NiPt3Cu2 [P4/mmm] / r²SCAN+SOC / orbital moments (spins along c, Cu) -0.003 μB / orbital moments (spins along a, Cu) -0.007 μB
CrPt9In2 [P4/mmm] / r²SCAN+SOC / orbital moments (spins along c, Cr) 0.094 μB / orbital moments (spins along [110], Cr) 0.123 μB
TiTaFeRu [P4mm] / r²SCAN+SOC / orbital moments (spins along a, Fe) 0.031 μB / orbital moments (spins along a, Ru) 0.004 μB
MnRe2O8 [C2/m] / r²SCAN+SOC / orbital moments (spins along b, Mn) 0.006 μB / orbital moments (spins along b, Re) 0.000 μB
La2Co3NiP4 [P-4m2] / r²SCAN+SOC / orbital moments (spins along c, Ni) 0.027 μB / orbital moments (spins along a, Ni) 0.008 μB
CaY2Co [P4/mmm] / r²SCAN+SOC / orbital moments (spins along c, Co) 0.055 μB / orbital moments (spins along a, Co) 0.055 μB
ScHfFeCo [P4mm] / r²SCAN+SOC / orbital moments (spins along a, Co) 0.041 μB
TiCoPd [C2/m] / r²SCAN+SOC / orbital moments (spins along b, Ti) -0.008 μB / orbital moments (spins along b, Co) 0.056 μB / orbital moments (spins along b, Pd) 0.006 μB
Hf5Fe4Pt [P4/mmm] / r²SCAN+SOC / orbital moments (spins along b, Pt) 0.024 μB / orbital moments (spins along a, Pt) 0.017 μB
MnPd2Cu [P4/mmm] / r²SCAN+SOC / orbital moments (spins along c, Pd) 0.009 μB
FeIr4Zn2Ge [P4/mmm] / r²SCAN+SOC / orbital moments (spins along a, Ir) 0.010 μB
Ni2PdCu3 [R-3m] / r²SCAN+SOC / orbital moments (spins along c, Pd) 0.006 μB / orbital moments (spins along a, Pd) 0.003 μB
FeRhIrGa [F-43m] / r²SCAN+SOC / orbital moments (spins along a, Fe) 0.063 μB / orbital moments (spins along a, Rh) 0.012 μB / orbital moments (spins along a, Ir) 0.062 μB
MnPd3Cu4 [I4/mmm] / r²SCAN+SOC / orbital moments (spins along c, Cu) 0.004 μB / orbital moments (spins along a, Cu) 0.004 μB
Y4CoAg3 [P4/mmm] / r²SCAN+SOC / orbital moments (spins along c, Co) 0.059 μB / orbital moments (spins along a, Co) 0.062 μB
Li2AgVCl6 [R3] / r²SCAN+SOC / orbital moments (spins along c, V) -0.022 μB / orbital moments (spins along a, V) -0.036 μB